Calculated properties

BaCrS2 (P4/nmm), +1.5% biaxial strain in the (001) plane
functional: WC
computed bandgap: 0.00 eV

tetragonal Pr₂MgGe₂ (No. 127)
functional: DFT-HSE06
remark: 4f levels left out
computed bandgap: 0.00 eV